orthorhombic LaMoO₄(1 1 0) (Cmcm) (terminated by 2 O over Mo) was studied in r2SCAN+U, where its outer atoms move out from slab middle (O) equals -0.02 Å. orthorhombic Ba₃Pt₄Al₄(0 0 1) (Cmcm) (terminated by a half layer of Ba over Pt) was studied in r2SCAN meta-GGA, where its outer atoms move out from slab middle (Ba) equals -0.19 Å. trigonal LaF₃(0001) (P3̄c1) (terminated by 3 F over F) was studied in r2SCAN meta-GGA, where its outer atoms move out from slab middle (F) equals -0.07 Å. Within r2SCAN+rVV10, orthorhombic GeSe₂(1 0 0) (Fdd2) (terminated by a half layer of Ge over Se) is found to have an outer atoms move out from slab middle (Ge) of -1.20 Å. orthorhombic Ti₂GeSi₃(1 3 0) (C222₁) (terminated by Ti₂GeSi₃ over Ti₂GeSi₃) was studied in r2SCAN meta-GGA, where its outer atoms move out from slab middle (Ge) equals 0.07 Å, its outer atoms move out from slab middle (Si) equals -0.10 Å and its outer atoms move out from slab middle (Ti) equals -0.07 Å. Within r2SCAN meta-GGA, orthorhombic Sc₄Se₃S(2 0 1) (Cmmm) (terminated by Sc over Sc₂Se₃S) is found to have an outer atoms move out from slab middle (Sc) of -0.33 Å. rhombohedral YScN₂(213̄4) (R3̄m) (terminated by YScN₂ over YScN₂) was studied in r2SCAN meta-GGA, where its outer atoms move out from slab middle (N) equals -0.14 Å, its outer atoms move out from slab middle (Y) equals 0.03 Å and its outer atoms move out from slab middle (Sc) equals -0.25 Å. Within r2SCAN meta-GGA, monoclinic Sm₂OS₂(0 0 1) (P2₁/c) (terminated by S over S and O) is found to have an outer atoms move out from slab middle (S) of -0.04 Å. The (0001) surface of BiFeIrO6 (P-31c) (ending in half a plane of Fe over 3 O) was studied in r2SCAN meta-GGA, where its outer atoms move out from slab middle (Fe) equals -1.48 Å. Within r2SCAN meta-GGA, anti-ThCr2Si2-type La₂BiO₂(0 0 1) (terminated by a half layer of Bi over La) is found to have an outer atoms move out from slab middle (Bi) of -0.23 Å. The (010) surface of TaPtTe5 (Cmcm) (ending in Te over 2 Te) was studied in r2SCAN+rVV10, where its outer atoms move out from slab middle (Te) equals -0.01 Å. trigonal NiMn₂O₆(101̄1) (P3̄1m) (terminated by O over O and Mn) was studied in r2SCAN meta-GGA, where its outer atoms move out from slab middle (O) equals -0.01 Å. Within r2SCAN meta-GGA, the (210) surface of SnV4S8 (F-43m) (ending in S over S (out of 3 S), V, 2 S (out of 3 S), V and Sn) is found to have an outer atoms move out from slab middle (S) of 0.01 Å. Within r2SCAN meta-GGA, monoclinic La₂ScCrS₆(1 0 1̄) (P2₁/c) (terminated by S over S and S) is found to have an outer atoms move out from slab middle (S) of -0.05 Å. trigonal LaScRh₂Ga₂(011̄2) (P3̄m1) (terminated by Rh over Ga) was studied in r2SCAN meta-GGA, where its outer atoms move out from slab middle (Rh) equals -1.47 Å. Within r2SCAN+rVV10, the (010) surface of Ba2VSe4 (P21/m) (ending in Se over Ba2VSe2) is found to have an outer atoms move out from slab middle (Se) of -0.03 Å. Within r2SCAN meta-GGA, rhombohedral Al₂(CN₂)₃(101̄1) (R3̄c) (terminated by N over CN) is found to have an outer atoms move out from slab middle (N) of -0.17 Å. Within r2SCAN meta-GGA, orthorhombic HfSi(0 0 1) (Cmcm) (terminated by HfSi over HfSi) is found to have an outer atoms move out from slab middle (Hf) of -0.16 Å and an outer atoms move out from slab middle (Si) of 0.11 Å. The (10-12) surface of Sr3Te2Se (P-3m1) (ending in Sr3Te2Se over Sr3Te2Se) was studied in r2SCAN+rVV10, where its outer atoms move out from slab middle (Te) equals 0.12 Å and its outer atoms move out from slab middle (Se) equals -0.10 Å. A7 P(0001) (R3̄m) (terminated by P over P) was studied in r2SCAN+rVV10, where its outer atoms move out from slab middle (P) equals 0.04 Å. Within r2SCAN+rVV10, cubic Ga₄SbAs₃(2 1 0) (P4̄3m) (terminated by a half layer of SbAs over Ga) is found to have an outer atoms move out from slab middle (As) of 0.04 Å and an outer atoms move out from slab middle (Sb) of -0.02 Å. Within r2SCAN meta-GGA, cubic Mn(1 1 0) (I4̄3m) (terminated by 2 Mn over 2 Mn and Mn) is found to have an outer atoms move out from slab middle (Mn) of 0.04 Å. Within r2SCAN meta-GGA, monoclinic Te₂O₅(1 0 0) (P2₁) (terminated by O over O) is found to have an outer atoms move out from slab middle (O) of 0.22 Å. tetragonal ZrTa₃C₄(1 0 0) (I4/mmm) (terminated by ZrTa₃C₄ over ZrTa₃C₄) was studied in r2SCAN meta-GGA, where its outer atoms move out from slab middle (C) equals 0.02 Å, its outer atoms move out from slab middle (Ta) equals -0.17 Å and its outer atoms move out from slab middle (Zr) equals 0.04 Å. monoclinic Cu₆Sn₅(5 1 0) (C2/c) (terminated by CuSn₃ over 2 Sn) was studied in r2SCAN meta-GGA, where its outer atoms move out from slab middle (Cu) equals -0.23 Å and its outer atoms move out from slab middle (Sn) equals 0.01 Å. The (11-20) surface of wurtzite BeO (P63mc) (ending in BeO over BeO) was studied in r2SCAN meta-GGA, where its outer atoms move out from slab middle (Be) equals -0.21 Å and its outer atoms move out from slab middle (O) equals -0.03 Å. Within r2SCAN+rVV10, orthorhombic TaNiS₅(0 1 0) (Cmcm) (terminated by S over 4 S) is found to have an outer atoms move out from slab middle (S) of 0.00 Å. monoclinic BaMg₂Si₂O₇(1 1 2̄) (C2/c) (terminated by Ba over BaO and 4 O) was studied in r2SCAN meta-GGA, where its outer atoms move out from slab middle (Ba) equals -0.42 Å. Within r2SCAN meta-GGA, the (010) surface of Sc2Cr4Si5 (Ibam) (ending in Si over Cr) is found to have an outer atoms move out from slab middle (Si) of 0.08 Å. Within r2SCAN meta-GGA, monoclinic Ba(SCN)₂(1 0 0) (C2/c) (terminated by S over C) is found to have an outer atoms move out from slab middle (S) of -0.01 Å. rhombohedral Ba₄PtO₆(112̄0) (R3̄c) (terminated by 2 Ba over 2 O) was studied in r2SCAN meta-GGA, where its outer atoms move out from slab middle (Ba) equals -0.15 Å. rhombohedral AgAsSe₂(112̄0) (R3̄m) (terminated by AgAsSe₂ over AgAsSe₂) was studied in r2SCAN meta-GGA, where its outer atoms move out from slab middle (Ag) equals -0.20 Å, its outer atoms move out from slab middle (As) equals -0.20 Å and its outer atoms move out from slab middle (Se) equals -0.01 Å.